We ran r²SCAN+U on tetragonal HfVO4(110) in I4_1md, #109 (O-terminated, with O and HfV beneath, from the bulk band edges) and found that its surface ionization energy is 6.21 eV. When orthorhombic SrZnO2(102) in Pnma, #62 (SrO-terminated, with Sr beneath, from the bulk band edges) is calculated with HSE06, the surface ionization energy is 4.69 eV.